DFT results

## Ti3NiIr2In2Al (space group Amm2)
r²SCAN results
imaginary part of the interband dielectric function at 3 eV: 19
imaginary part of the interband dielectric function at 5 eV: 10

## Zn3In3Ga8 (space group Immm)
r²SCAN results
imaginary part of the interband dielectric function at 0.5 eV: 208
imaginary part of the interband dielectric function at 0.75 eV: 132
imaginary part of the interband dielectric function at 1 eV: 105
imaginary part of the interband dielectric function at 1.25 eV: 86
imaginary part of the interband dielectric function at 1.5 eV: 59
imaginary part of the interband dielectric function at 2 eV: 28

## AgZn8 (space group I4/mmm)
r²SCAN results
imaginary part of the interband dielectric function at 3 eV: 8.3
imaginary part of the interband dielectric function at 5 eV: 2.1

## Mg3Ir (space group P63cm)
r²SCAN results
imaginary part of the interband dielectric function at 0.5 eV: 50
imaginary part of the interband dielectric function at 0.75 eV: 48
imaginary part of the interband dielectric function at 1 eV: 31
imaginary part of the interband dielectric function at 1.25 eV: 26
imaginary part of the interband dielectric function at 1.5 eV: 22
imaginary part of the interband dielectric function at 2 eV: 17

## GdIn (space group P4/mmm)
r²SCAN results
imaginary part of the interband dielectric function at 0.5 eV: 39
imaginary part of the interband dielectric function at 0.75 eV: 31
imaginary part of the interband dielectric function at 1 eV: 27
imaginary part of the interband dielectric function at 1.25 eV: 18
imaginary part of the interband dielectric function at 1.5 eV: 17
imaginary part of the interband dielectric function at 2 eV: 19

## Y4Ir2Cu (space group R-3m)
r²SCAN results
imaginary part of the interband dielectric function at 3 eV: 9.1
imaginary part of the interband dielectric function at 5 eV: 11

## TiCo2Al3 (space group P4/mmm)
r²SCAN results
imaginary part of the interband dielectric function at 0.5 eV: 62
imaginary part of the interband dielectric function at 0.75 eV: 41
imaginary part of the interband dielectric function at 1 eV: 31
imaginary part of the interband dielectric function at 1.25 eV: 23
imaginary part of the interband dielectric function at 1.5 eV: 21
imaginary part of the interband dielectric function at 2 eV: 16

## LaInSnGe (space group Pmmm)
r²SCAN results
imaginary part of the interband dielectric function at 3 eV: 11
imaginary part of the interband dielectric function at 5 eV: 6.4

## TiPd12Sn3 (space group P4/mmm)
r²SCAN results
imaginary part of the interband dielectric function at 3 eV: 15
imaginary part of the interband dielectric function at 5 eV: 5.8